First-principles data

At the PBEsol level, Ga3BP4 (R3m) (+2% uniaxial strain along [0001], other dimensions held) shows a softest optical mode frequency at q = 0 (negative if unstable) of 69.96 1/cm.